## RbNaRe2O8 (space group C2/m)
r2SCAN shifted to the HSE06 gap results
absorption threshold for vertical transitions at α = 1 μm⁻¹: 5.87 eV
computed optical absorption onset relative to E_g: 0.05 eV
absorption threshold for vertical transitions at α = 10 μm⁻¹: 5.90 eV
direct absorption coefficient at 589 nm: 0.00 per μm
ideal PCE at 0.5 μm absorber thickness (direct transitions only): 0.0 %

## CuZn(SeO3)2 (space group P21/c)
r2SCAN shifted to the HSE06 gap results
absorption threshold for vertical transitions at α = 1 μm⁻¹: 3.48 eV
computed optical absorption onset relative to E_g: 0.18 eV
absorption threshold for vertical transitions at α = 10 μm⁻¹: 4.01 eV
direct absorption coefficient at 589 nm: 0.00 per μm
ideal PCE at 0.5 μm absorber thickness (direct transitions only): 1.2 %

## C4HN7O3 (space group P21/c)
r2SCAN+rVV10 shifted to the HSE06 gap results
absorption threshold for vertical transitions at α = 1 μm⁻¹: 3.41 eV
computed optical absorption onset relative to E_g: 0.15 eV
absorption threshold for vertical transitions at α = 10 μm⁻¹: 3.47 eV
direct absorption coefficient at 589 nm: 0.00 per μm
ideal PCE at 0.5 μm absorber thickness (direct transitions only): 1.6 %

## C4H5BK2O7 (space group P212121)
r2SCAN+rVV10 shifted to the HSE06 gap results
absorption threshold for vertical transitions at α = 1 μm⁻¹: 5.34 eV
computed optical absorption onset relative to E_g: 0.01 eV
absorption threshold for vertical transitions at α = 10 μm⁻¹: 5.34 eV
direct absorption coefficient at 589 nm: 0.00 per μm
ideal PCE at 0.5 μm absorber thickness (direct transitions only): 0.0 %

## KNaPrTaO5 (space group P4/nmm)
r2SCAN shifted to the HSE06 gap results
remark: 4f levels left out
absorption threshold for vertical transitions at α = 1 μm⁻¹: 5.88 eV
computed optical absorption onset relative to E_g: 0.98 eV
absorption threshold for vertical transitions at α = 10 μm⁻¹: 6.51 eV
direct absorption coefficient at 589 nm: 0.00 per μm
ideal PCE at 0.5 μm absorber thickness (direct transitions only): 0.0 %

## lanthanum fluorosulfide (space group P63/mmc)
r2SCAN shifted to the HSE06 gap results
absorption threshold for vertical transitions at α = 1 μm⁻¹: 3.11 eV
computed optical absorption onset relative to E_g: 0.19 eV
absorption threshold for vertical transitions at α = 10 μm⁻¹: 4.21 eV
direct absorption coefficient at 589 nm: 0.00 per μm
ideal PCE at 0.5 μm absorber thickness (direct transitions only): 3.9 %

## Cs2Rb3Br3F2 (space group I4/mmm)
r2SCAN+rVV10 shifted to the HSE06 gap results
absorption threshold for vertical transitions at α = 1 μm⁻¹: 5.26 eV
computed optical absorption onset relative to E_g: 0.03 eV
absorption threshold for vertical transitions at α = 10 μm⁻¹: 6.23 eV
direct absorption coefficient at 589 nm: 0.00 per μm
ideal PCE at 0.5 μm absorber thickness (direct transitions only): 0.0 %

## Li4TaNb3O12 (space group R3)
r2SCAN shifted to the HSE06 gap results
absorption threshold for vertical transitions at α = 1 μm⁻¹: 5.11 eV
computed optical absorption onset relative to E_g: 0.07 eV
absorption threshold for vertical transitions at α = 10 μm⁻¹: 5.33 eV
direct absorption coefficient at 589 nm: 0.00 per μm
ideal PCE at 0.5 μm absorber thickness (direct transitions only): 0.0 %

## Mg2TiSnO6 (space group R3)
r2SCAN shifted to the HSE06 gap results
absorption threshold for vertical transitions at α = 1 μm⁻¹: 5.06 eV
computed optical absorption onset relative to E_g: 0.17 eV
absorption threshold for vertical transitions at α = 10 μm⁻¹: 5.24 eV
direct absorption coefficient at 589 nm: 0.00 per μm
ideal PCE at 0.5 μm absorber thickness (direct transitions only): 0.0 %

## In2V3Cl8 (space group C2/m)
r2SCAN+U+rVV10 shifted to the HSE06 gap results
absorption threshold for vertical transitions at α = 1 μm⁻¹: 3.46 eV
computed optical absorption onset relative to E_g: 0.21 eV
absorption threshold for vertical transitions at α = 10 μm⁻¹: 4.67 eV
direct absorption coefficient at 589 nm: 0.00 per μm
ideal PCE at 0.5 μm absorber thickness (direct transitions only): 1.5 %

## phosphosiderite (FePO4·2H2O)
r2SCAN+U shifted to the HSE06 gap results
absorption threshold for vertical transitions at α = 1 μm⁻¹: 4.10 eV
computed optical absorption onset relative to E_g: 0.03 eV
absorption threshold for vertical transitions at α = 10 μm⁻¹: 4.24 eV
direct absorption coefficient at 589 nm: 0.00 per μm
ideal PCE at 0.5 μm absorber thickness (direct transitions only): 0.0 %

## C26H26S2 (space group P-1)
r2SCAN+rVV10 shifted to the HSE06 gap results
absorption threshold for vertical transitions at α = 1 μm⁻¹: 3.13 eV
computed optical absorption onset relative to E_g: 0.01 eV
absorption threshold for vertical transitions at α = 10 μm⁻¹: 3.15 eV
direct absorption coefficient at 589 nm: 0.00 per μm
ideal PCE at 0.5 μm absorber thickness (direct transitions only): 3.2 %

## C14H19NO4 (space group P-1)
r2SCAN+rVV10 shifted to the HSE06 gap results
absorption threshold for vertical transitions at α = 1 μm⁻¹: 4.66 eV
computed optical absorption onset relative to E_g: 0.05 eV
absorption threshold for vertical transitions at α = 10 μm⁻¹: 4.67 eV
direct absorption coefficient at 589 nm: 0.00 per μm
ideal PCE at 0.5 μm absorber thickness (direct transitions only): 0.0 %

## C9H19NO7 (space group P1)
r2SCAN+rVV10 shifted to the HSE06 gap results
absorption threshold for vertical transitions at α = 1 μm⁻¹: 6.62 eV
computed optical absorption onset relative to E_g: 0.06 eV
absorption threshold for vertical transitions at α = 10 μm⁻¹: 6.78 eV
direct absorption coefficient at 589 nm: 0.00 per μm
ideal PCE at 0.5 μm absorber thickness (direct transitions only): 0.0 %

## Cs2RbNpCl6 (space group P21/c)
r2SCAN+rVV10 shifted to the HSE06 gap results
absorption threshold for vertical transitions at α = 1 μm⁻¹: 4.93 eV
computed optical absorption onset relative to E_g: 1.11 eV
absorption threshold for vertical transitions at α = 10 μm⁻¹: 5.16 eV
direct absorption coefficient at 589 nm: 0.00 per μm
ideal PCE at 0.5 μm absorber thickness (direct transitions only): 0.0 %

## RbBa2VF8 (space group P2/m)
r2SCAN+U shifted to the HSE06 gap results
absorption threshold for vertical transitions at α = 1 μm⁻¹: 6.61 eV
computed optical absorption onset relative to E_g: 2.91 eV
direct absorption coefficient at 589 nm: 0.00 per μm
ideal PCE at 0.5 μm absorber thickness (direct transitions only): 0.0 %

## Ho2(CO3)(OH)4 (space group P21/c)
r2SCAN+rVV10 shifted to the HSE06 gap results
remark: 4f levels left out
absorption threshold for vertical transitions at α = 1 μm⁻¹: 7.13 eV
computed optical absorption onset relative to E_g: 0.15 eV
absorption threshold for vertical transitions at α = 10 μm⁻¹: 7.73 eV
direct absorption coefficient at 589 nm: 0.00 per μm
ideal PCE at 0.5 μm absorber thickness (direct transitions only): 0.0 %

## EuI2 (space group P21/c)
r2SCAN+rVV10 shifted to the HSE06 gap results
absorption threshold for vertical transitions at α = 1 μm⁻¹: 3.56 eV
computed optical absorption onset relative to E_g: 0.09 eV
absorption threshold for vertical transitions at α = 10 μm⁻¹: 3.76 eV
direct absorption coefficient at 589 nm: 0.00 per μm
ideal PCE at 0.5 μm absorber thickness (direct transitions only): 1.0 %

## SrSnF4 (space group P4/nmm)
r2SCAN+rVV10 shifted to the HSE06 gap results
absorption threshold for vertical transitions at α = 1 μm⁻¹: 4.54 eV
computed optical absorption onset relative to E_g: 0.25 eV
absorption threshold for vertical transitions at α = 10 μm⁻¹: 4.55 eV
direct absorption coefficient at 589 nm: 0.00 per μm
ideal PCE at 0.5 μm absorber thickness (direct transitions only): 0.0 %

## C3H5KN2O5 (space group Pnnm)
r2SCAN+rVV10 shifted to the HSE06 gap results
absorption threshold for vertical transitions at α = 1 μm⁻¹: 5.42 eV
computed optical absorption onset relative to E_g: 0.63 eV
absorption threshold for vertical transitions at α = 10 μm⁻¹: 5.67 eV
direct absorption coefficient at 589 nm: 0.00 per μm
ideal PCE at 0.5 μm absorber thickness (direct transitions only): 0.0 %

## Rb2Li3I5 (space group C2/m)
r2SCAN+rVV10 shifted to the HSE06 gap results
absorption threshold for vertical transitions at α = 1 μm⁻¹: 5.09 eV
computed optical absorption onset relative to E_g: 0.12 eV
absorption threshold for vertical transitions at α = 10 μm⁻¹: 5.84 eV
direct absorption coefficient at 589 nm: 0.00 per μm
ideal PCE at 0.5 μm absorber thickness (direct transitions only): 0.0 %

## CsYMgCl6 (space group P312)
r2SCAN+rVV10 shifted to the HSE06 gap results
absorption threshold for vertical transitions at α = 1 μm⁻¹: 6.74 eV
computed optical absorption onset relative to E_g: 0.05 eV
absorption threshold for vertical transitions at α = 10 μm⁻¹: 6.82 eV
direct absorption coefficient at 589 nm: 0.00 per μm
ideal PCE at 0.5 μm absorber thickness (direct transitions only): 0.0 %

## NaH2PO2 (space group C2/m)
r2SCAN+rVV10 shifted to the HSE06 gap results
absorption threshold for vertical transitions at α = 1 μm⁻¹: 6.95 eV
computed optical absorption onset relative to E_g: 0.25 eV
absorption threshold for vertical transitions at α = 10 μm⁻¹: 7.48 eV
direct absorption coefficient at 589 nm: 0.00 per μm
ideal PCE at 0.5 μm absorber thickness (direct transitions only): 0.0 %

## alpha′-Ca(BH4)2 (space group I-42d)
r2SCAN shifted to the HSE06 gap results
absorption threshold for vertical transitions at α = 1 μm⁻¹: 6.92 eV
computed optical absorption onset relative to E_g: 0.29 eV
absorption threshold for vertical transitions at α = 10 μm⁻¹: 7.04 eV
direct absorption coefficient at 589 nm: 0.00 per μm
ideal PCE at 0.5 μm absorber thickness (direct transitions only): 0.0 %